Simulation summary

When TaV$_{2}$Mo$_{5}$ (I4/mmm) is calculated with DFT-PBEsol, the cell volume V (16 atoms) is 239.1 Å³.
We ran PET-OMAD-S (machine-learned potential) on CuGaS$_{2}$ (copper thiogallate) (P3m1) and found that its unit cell volume is 73.88 Å³ and its number of formula units Z is 1.
We ran DFT-r2SCAN on Y$_{2}$RhCdAl$_{4}$ (Amm2) and found that its conventional cell volume is 312.7 Å³, its number of formula units Z is 2 and its volume per atom is 19.55 Å³.
We ran DFT-r2SCAN on Ra4HfZr2TaO12 (P4/mmm) and found that its unit cell volume is 298.8 Å³ and its number of formula units Z is 1.